ScHf2C3 (I4/mmm) was studied in r2SCAN meta-GGA, where its volume of the conventional unit cell (12 atoms) equals 150.4 Å³.

Within PET-OMAD-S (machine-learned potential), orthorhombic BrCl2Cs2IPb (No. 44) is found to have a volume of the conventional unit cell (Z = 2) of 596.4 Å³ and a volume per atom of 42.60 Å³.

orthorhombic Ca2Ga2O5 (No. 46) was studied in GGA-PBEsol, where its volume of the conventional unit cell equals 434.4 Å³ and its number of atoms in the cell equals 36.

Within r2SCAN meta-GGA, monoclinic ordered Sc0.75Al0.25N (No. 12) is found to have a volume of the conventional unit cell of 343.3 Å³, a number of atoms in the cell of 32 and a volume per atom of 10.73 Å³.

rhombohedral Cl3PbRb (No. 167) was studied in MACE-MPA-0 (machine-learned potential), where its volume of the conventional unit cell (hexagonal axes, Z = 6) equals 1071 Å³.

Within GGA-PBEsol, InGaS3 (R32) is found to have a volume of the conventional unit cell (hexagonal axes) of 597.7 Å³, a number of formula units Z of 6 and a volume per atom of 19.92 Å³.

Within vdW-DF-cx, hexagonal Cs5NaSe3 (No. 189) is found to have a volume of the conventional unit cell (Z = 1) of 376.0 Å³.

Within PET-OMat-S (machine-learned potential), orthorhombic Ca3Ga2Ge2 (No. 71) is found to have a volume of the conventional unit cell (14 atoms) of 344.3 Å³.

Within r2SCAN meta-GGA, hexagonal AsIn (No. 194) is found to have a volume of the conventional unit cell of 93.14 Å³ and a number of formula units Z of 2.

cubic InNb15 (No. 221) was studied in MACE-MPA-0 (machine-learned potential), where its volume of the conventional unit cell equals 294.5 Å³, its number of atoms in the cell equals 16 and its volume per atom equals 18.40 Å³.

orthorhombic CSe2 (No. 62) was studied in HSE06+D3, where its volume of the conventional unit cell equals 401.9 Å³ and its number of atoms in the cell equals 12.

Within r2SCAN meta-GGA, W4MnFeB4 (P4/mbm) is found to have a volume of the conventional unit cell (Z = 2) of 211.4 Å³ and a volume per atom of 10.57 Å³.